Calculations on monoclinic CuF6MnTl (C2/c) with r²SCAN yield a unit cell volume (Z = 4) of 548.6 Å³.
Calculations on tetragonal Al2Cu3 (I4/mmm) with r²SCAN yield a cell volume of 125.1 Å³ and a number of atoms in the cell of 10.
With r²SCAN, we obtain for LiBi (P4/mmm) a conventional cell volume (2 atoms) of 47.80 Å³ and a volume per atom of 23.90 Å³.
With r2SCAN+rVV10, we obtain for K2CuFeBr6 (P21/c) a unit cell volume (Z = 2) of 534.4 Å³.